NiGeS (space group Pca21)
functional: r²SCAN
total-energy difference E(nonpolar reference) − E(polar): 266 meV per atom

Cu2ZnGeSe2S2 (space group Pmn21)
functional: r²SCAN
total-energy difference E(nonpolar reference) − E(polar): 225 meV per atom